Simulation summary

Compound  System  Functional  Remark  Result
a-O0.6Al0.4  interstitial bromine, averaged over sites  HSE06  this method failed its lab check; a learned potential made the glass  effective correlation energy U (charge 0) -0.71 eV
a-O0.6364La0.1818Hf0.1818  tungsten incorporated on the hafnium site, averaged over sites  HSE06  this method failed its lab check; a learned potential made the glass  effective correlation energy U (charge +1) 0.58 eV; effective correlation energy U (charge 0) 0.55 eV
a-O0.6364Zr0.1818Al0.1818  oxygen vacancy, averaged over sites  HSE06  this method failed its lab check; a learned potential made the glass  effective correlation energy U (charge +1) 0.01 eV; effective correlation energy U (charge 0) 0.74 eV; effective correlation energy U (charge -1) 0.07 eV
a-O0.6Ga0.4  arsenic incorporated on the gallium site, averaged over sites  HSE06  this method failed its lab check; a learned potential made the glass  effective correlation energy U (charge +1) -1.11 eV; effective correlation energy U (charge 0) 2.87 eV
a-Si0.4N0.4O0.2  nitrogen-on-oxygen antisite defect, averaged over sites  HSE06  this method failed its lab check in oxides; a learned potential made the glass  effective correlation energy U (charge 0) 0.78 eV
amorphous Si4O5N2  Fe on Si's site, mean over sites  HSE06  this method failed its lab check in oxides; a learned potential made the glass; HSE06 spreads holes too much in silica  effective correlation energy U (charge -1) 3.37 eV
a-O0.6364La0.1818Si0.1818  tantalum incorporated on the lanthanum site, averaged over sites  HSE06  this method failed its lab check; a learned potential made the glass  effective correlation energy U (charge +1) 0.66 eV; effective correlation energy U (charge 0) 0.21 eV
a-O0.6667Ge0.3333  phosphorus incorporated on the oxygen site, averaged over sites  HSE06  this method failed its lab check; a learned potential made the glass  effective correlation energy U (charge 0) 0.43 eV
amorphous AlN  Ta on Al's site, mean over sites  HSE06  this method failed its lab check in oxides; a learned potential made the glass; only 3 of 6 sites gave a value  effective correlation energy U (charge 0) 0.72 eV
a-O0.6667Te0.3333  sulfur incorporated on the oxygen site, averaged over sites  HSE06  this method failed its lab check; a learned potential made the glass  effective correlation energy U (charge +1) -1.26 eV; effective correlation energy U (charge 0) 2.45 eV
a-O0.625Al0.25Hf0.125  molybdenum incorporated on the aluminum site, averaged over sites  HSE06  this method failed its lab check; a learned potential made the glass  effective correlation energy U (charge +2) 0.95 eV; effective correlation energy U (charge +1) 0.86 eV; effective correlation energy U (charge 0) 0.94 eV
a-O0.7143Ta0.2857  silicon incorporated on the oxygen site, averaged over sites  HSE06  this method failed its lab check; a learned potential made the glass  effective correlation energy U (charge 0) 0.76 eV; effective correlation energy U (charge -1) -0.15 eV